Simulation summary

DFT-r2SCAN gives CaRuRhSi2 [I-4m2] a density of 5.96 g/cm³, an energy above competing phases of -11 meV/atom, a cohesive energy of 5.56 eV/atom and a states at Fermi level of 0.47 per eV per atom. r2SCAN+rVV10 gives glassy Te0.56S0.2Sb0.15Se0.09 (remark: a learned potential made the glass) a density of 5.22 g/cm³. DFT-r2SCAN predicts that Zr3Ru [I-42m] has a density of 7.57 g/cm³, an energy above competing phases of 57 meV/atom, a cohesive energy of 6.14 eV/atom and a states at Fermi level of 1.17 per eV per atom. DFT-r2SCAN predicts that melt-quenched amorphous Cu0.55Fe0.21Al0.19P0.05 (remark: a learned potential made the glass) has a density of 7.139 g/cm³, a mean coordination of 12.1, a mean bond length of 2.584 Å and a formation energy of -0.030 eV/atom. r2SCAN+rVV10 predicts that glassy Zn0.53Sn0.26Ga0.21Ox (remark: a learned potential made the glass) has a density of 5.916 g/cm³, a Young's modulus of 108.950 GPa, a mean coordination of the cations of 4.757, a mean bond length of 1.995 Å and a formation energy of -1.721 eV/atom. r2SCAN+rVV10 predicts that glassy Ge0.42Se0.3S0.28 (remark: a learned potential made the glass) has a density of 3.944 g/cm³, a Young's modulus of 25.822 GPa, a mean coordination of 2.813, a mean bond length of 2.356 Å and a formation energy of -0.200 eV/atom. r2SCAN+rVV10 predicts that glassy Zr0.44La0.22Si0.2Hf0.14Ox (remark: a learned potential made the glass) has a density of 5.67 g/cm³. r2SCAN+rVV10 predicts that glassy La0.72Si0.28Ox (remark: a learned potential made the glass) has a density of 5.484 g/cm³, a Young's modulus of 78.434 GPa, a mean coordination of the cations of 6.137, a mean bond length of 2.340 Å and a formation energy of -3.575 eV/atom.